DFT results

Q: What does WC give for TaAl (Pm-3m)?
A: The cell volume is 32.91 Å³ and the number of formula units Z is 1.

Q: What does PBEsol give for HfSi3O8 (P2/m)?
A: The cell volume is 107.3 Å³ and the number of atoms in the cell is 12.

Task: estimate the PBEsol result for rhombohedral silver tantalate (AgTaO3) (R-3c).
Answer: cell volume (hexagonal axes) 359.0 Å³, number of formula units Z 6 and volume per atom 11.97 Å³

Task: estimate the revTPSS result for Ta2VC3 (P-3m1).
Answer: cell volume (6 atoms) 62.24 Å³

Q: What does PBE give for rock-salt SnS (Fm-3m)?
A: The cell volume is 203.2 Å³ and the number of atoms in the cell is 8.

Task: estimate the HSE06 result for orthorhombic Ga2Al3P4As (Imm2).
Answer: cell volume 416.1 Å³, number of formula units Z 2 and volume per atom 20.81 Å³

Task: estimate the r2SCAN result for orthorhombic Ti6Nb2MoNi3 (Cmmm).
Answer: cell volume 361.5 Å³ and number of formula units Z 2

Task: estimate the PBEsol result for YScGa2O6 (R3).
Answer: cell volume (hexagonal axes) 337.0 Å³ and number of formula units Z 3

Task: estimate the r²SCAN+D3 result for monoclinic BiIBr2 (C2/m).
Answer: cell volume 613.8 Å³, number of formula units Z 4 and volume per atom 38.36 Å³

Task: estimate the r2SCAN result for triclinic niobium diphosphide (NbP2) (P-1).
Answer: cell volume 96.27 Å³ and number of atoms in the cell 6

Q: What does r²SCAN+rVV10 give for orthorhombic Nd2Pd3Sb4 (Pnma)?
A: The cell volume is 835.9 Å³ and the number of formula units Z is 4.

Q: What does MS-PBEl give for cubic TaW2 (Fd-3m)?
A: The cell volume (Z = 8) is 410.8 Å³ and the volume per atom is 17.12 Å³.